MACE-MPA-0 (machine-learned potential) run on monoclinic Sc8Te3Se9 in C2, monoclinic finished: volume of the conventional unit cell = 1039 Å³, number of formula units Z = 2, volume per atom = 25.97 Å³